formula & symmetry & functional & result \\
\hline
SnPbS$_4$ & #14 & DFT-r2SCAN & unit-cell volume 322.5 Å³; number of atoms in the cell 12 \\
La$_2$AgCuSi$_2$ & #187 & MS-PBEl & unit cell volume 135.0 Å³; number of atoms in the cell 6 \\